| Compound | Symmetry | System | Method | Remark | Result |
|---|---|---|---|---|---|
| triclinic AgBiFe2O8(-112) surface | P1, #1 | Bi termination above O, from the bulk band edges | HSE | - | surface ionization energy 5.61 eV |
| CsRb3Te2 | P-4m2 | - | r²SCAN+rVV10 | - | energy above hull 28 meV/atom; cohesive energy 2.57 eV/atom; density 3.39 g/cm³; formation energy with spin-orbit coupling -1.191 eV/atom |
| Li3Mg2OsO6 | C2/m | - | r²SCAN | - | energy above hull 3 meV/atom; cohesive energy 4.98 eV/atom; density 5.34 g/cm³; formation energy with spin-orbit coupling -2.202 eV/atom |
| monoclinic Cu2In2S3Se | C2, #5 | - | r²SCAN | - | mean phonon frequency (Cu) 110 cm-1; mean phonon frequency (In) 123 cm-1; mean phonon frequency (Se) 156 cm-1; mean phonon frequency (S) 261 cm-1 |
| Li2AgBiCl6 | R3 | - | GGA-PBEsol | - | lowest optical phonon at the zone centre (negative if imaginary) 46.59 cm⁻¹; mean electronic relative permittivity 4.204; long-wavelength refractive index (mean over directions) 2.050; birefringence (extraordinary less ordinary index) -0.019 |
| RaN2 | C2/c | -0.75% biaxial strain in the (010) plane | TPSS | - | density of states within about 0.2 eV of the Fermi level 0.575 states/eV per atom |
| tetragonal As2SrZn2 | I4/mmm, #139 | - | HSE | - | calculated band gap 0.72 eV |
| PtAl6Si2 | P-62m | - | r²SCAN | - | resistivity times mean free path along worst axis 23.3 ×10⁻¹⁶ Ω m² |
| monoclinic CsF4V(010) surface | P2/c, #13 | Cs termination above Cs and 4 F | r²SCAN+U | - | tensile surface stress averaged over directions -0.5 N/m |
| tetragonal AgCdCuS4Si | I-4, #82 | - | Hartree-Fock | doubtful: it relaxed to a cell whose proportions differ from the given one's by over 8% | lowest optical phonon at the zone centre (negative if imaginary) 55.69 cm⁻¹ |
| rhombohedral Ni3Pd2 | R-3m, #166 | - | r²SCAN | - | volume 12.6 Å³ per atom |
| orthorhombic AsCuGeS | Pmn21, #31 | - | r²SCAN+rVV10 | - | net magnetic moment 0.00 μB per atom |
| Ta2PdSe2S4 | C2/m | holes | r²SCAN with spin–orbit coupling | The undoped crystal's own electrons and holes change the coefficient by 10 μV/K or more up to 10²⁰ per cm³ at 300 K, up to 10²⁰ at 600 K and up to 10²¹ at 900 K, and the second set's often at heavier doping and lower temperature too. Those values, of which some even have their sign reversed, hang on the overlap, and on giving electrons and holes the same relaxation time. r2SCAN can close a real gap. HSE06 gives these bands no gap | Seebeck coefficient at 900 K (doping 1e+18 per cm³) -21 μV/K; Seebeck coefficient at 900 K (doping 1e+19 per cm³) -21 μV/K; Seebeck coefficient at 900 K (doping 1e+20 per cm³) -20 μV/K; Seebeck coefficient at 900 K (doping 1e+21 per cm³) -2 μV/K |
| rhombohedral NbP2Sc | R-3m, #166 | - | GGA-PBEsol | - | volume 16.7 Å³ per atom |
| Ti2WS2Se4 | P3m1 | - | GFN1-xTB (tight binding) | doubtful: it relaxed to a cell whose proportions differ from the given one's by over 8% | volume 18.3 Å³ per atom |
| LaAgC | C2/m | - | r²SCAN | - | absorption of a small sphere in water (400 to 700 nm) 28 μm²/μm³; absorption of a small sphere in water (700 to 1350 nm) 8.0 μm²/μm³ |